Simulation summary

According to r2SCAN, Cd4Al6O12S (space group I-43m) (remark: signs depend on the cell's orientation) has a piezoelectric charge constant (d14) of 4.5 pC/N.